Computed values

We ran r²SCAN on cubic Co21Ge2B6 [#225] (temperature: 600 K) and found that its median mean free path Λ of thermal energy carriers is 19 nm, its v_median of heat-carrying phonons is 2.9 km s⁻¹ and its median τph (heat carriers) is 5.3 ps.

We ran r2SCAN+U on cubic iron(III) fluoride [#227] (temperature: 300 K) and found that its median mean free path Λ of thermal energy carriers is 29 nm, its v_median of heat-carrying phonons is 3.1 km s⁻¹ and its median τph (heat carriers) is 9.5 ps.

When triclinic VPdSrO5 [#2] (temperature: 300 K) is calculated with r²SCAN, the median mean free path Λ of thermal energy carriers is 24 nm, the v_median of heat-carrying phonons is 2.8 km s⁻¹ and the median τph (heat carriers) is 7.7 ps.

We ran r²SCAN on Ca3Y2Si3O12 [Ia-3d] (at 600 K) and found that its median mean free path Λ of thermal energy carriers is 7.1 nm, its v_median of heat-carrying phonons is 3.4 km s⁻¹ and its median τph (heat carriers) is 1.9 ps.

We ran r²SCAN on ullmannite-type IrSbSe [P213] (at 300 K) and found that its median mean free path Λ of thermal energy carriers is 140 nm, its v_median of heat-carrying phonons is 2.6 km s⁻¹ and its median τph (heat carriers) is 38 ps.

When monoclinic lithium manganese sulfate [#14] (temperature: 300 K) is calculated with r2SCAN+U, the median mean free path Λ of thermal energy carriers is 13 nm and the v_median of heat-carrying phonons is 2.8 km s⁻¹.

We ran r²SCAN on L12 Ni3Ge (temperature: 300 K) and found that its median mean free path Λ of thermal energy carriers is 10 nm, its v_median of heat-carrying phonons is 2.5 km s⁻¹ and its median τph (heat carriers) is 3.7 ps.

When rhombohedral TaCu3Te3S [#160] (temperature: 300 K) is calculated with r2SCAN+rVV10, the median mean free path Λ of thermal energy carriers is 89 nm, the v_median of heat-carrying phonons is 1.8 km s⁻¹ and the median τph (heat carriers) is 42 ps.

When tetragonal ordered Mg0.2Cd0.8O [#82] (temperature: 300 K) is calculated with r²SCAN, the median mean free path Λ of thermal energy carriers is 79 nm, the v_median of heat-carrying phonons is 2.6 km s⁻¹ and the median τph (heat carriers) is 32 ps.

When monoclinic PdNi2F8 [#12] (temperature: 300 K) is calculated with r2SCAN+U, the median mean free path Λ of thermal energy carriers is 34 nm, the v_median of heat-carrying phonons is 2.6 km s⁻¹ and the median τph (heat carriers) is 11 ps.

We ran r²SCAN on Al4SnS7 [Pmn21] (at 300 K) and found that its median mean free path Λ of thermal energy carriers is 97 nm, its v_median of heat-carrying phonons is 2.2 km s⁻¹ and its median τph (heat carriers) is 38 ps.

We ran r²SCAN on hexagonal GaYO3 [#185] (temperature: 300 K) and found that its median mean free path Λ of thermal energy carriers is 100 nm, its v_median of heat-carrying phonons is 3.9 km s⁻¹ and its median τph (heat carriers) is 19 ps.

We ran r²SCAN on tetragonal CuLi3O3 [#136] (temperature: 300 K) and found that its median mean free path Λ of thermal energy carriers is 53 nm, its v_median of heat-carrying phonons is 3.3 km s⁻¹ and its median τph (heat carriers) is 13 ps.

We ran r²SCAN on PbAc3Ga5O14 [P321] (at 300 K) and found that its median mean free path Λ of thermal energy carriers is 7.5 nm, its v_median of heat-carrying phonons is 1.9 km s⁻¹ and its median τph (heat carriers) is 3.4 ps.

When gamma-manganese dioxide [#12] (temperature: 600 K) is calculated with r2SCAN+U, the median mean free path Λ of thermal energy carriers is 34 nm, the v_median of heat-carrying phonons is 4.4 km s⁻¹ and the median τph (heat carriers) is 7.2 ps.

When orthorhombic InCa3P3 [#62] (temperature: 300 K) is calculated with r²SCAN, the median mean free path Λ of thermal energy carriers is 26 nm, the v_median of heat-carrying phonons is 2.7 km s⁻¹ and the median τph (heat carriers) is 8.9 ps.